| crystal | symmetry | theory | result |
|---|---|---|---|
| MgGa2Se2Te2 | P1 | DFT-LDA | unit-cell volume (Z = 1) 192.3 Å³; volume per atom 27.48 Å³ |
| Co2 La1 Zn5 | No. 71 | DFT (PBEsol) | volume of the conventional unit cell 249.0 Å³; number of atoms in the cell 16 |